r²SCAN predicts that tetragonal Cr₂In (I4/mmm) has a unit cell volume of 85.99 Å³ and a number of atoms in the cell of 6.